Calculations on Ge2 Mn1 Na2 Se6 (I4/mcm) with HSE06 yield an enthalpy of formation of -0.76 eV per atom.
Calculations on H1 La2 N5 W2 (Amm2) with r2SCAN yield an enthalpy of formation of -1.12 eV per atom.
Calculations on Au1 In3 Ti4 (P4/mmm) with r2SCAN yield an enthalpy of formation of -0.31 eV per atom.
With HSE06, we obtain for TaNbSi2P2 (P4mm) (remark: doubtful: it includes the strain energy of another functional's geometry) an enthalpy of formation of -0.75 eV per atom.
Calculations on Bi3 Ce1 Se8 Tl3 (R-3m) with r²SCAN+rVV10 yield an enthalpy of formation of -0.75 eV per atom.
Calculations on Cr2 Hf1 Mo3 N6 (P3m1) with MACE-MPA-0 (machine-learned potential) yield an enthalpy of formation of -0.52 eV per atom.
Calculations on Cr1 La2 O6 Zn1 (P-1) with r²SCAN+U yield an enthalpy of formation of -2.92 eV per atom.
Calculations on As8 Pd3 Rh1 (R-3) with HSE06 (remark: doubtful: it includes the strain energy of another functional's geometry) yield an enthalpy of formation of -0.48 eV per atom.
Calculations on CsNaIn2Br4 (P2/m) with PBEsol yield an enthalpy of formation of -1.18 eV per atom.
Calculations on ordered Sr0.25Ca0.75Te0.25S0.75 (Amm2) with r²SCAN+D3(BJ)-ATM yield an enthalpy of formation of -2.34 eV per atom.
With PET-OMat-S (machine-learned potential), we obtain for ordered CaCuAs0.5Sb0.5 (Pmma) an enthalpy of formation of -0.71 eV per atom.
Calculations on Mg6In2N (P4/mmm) with r²SCAN+rVV10 yield an enthalpy of formation of -0.34 eV per atom.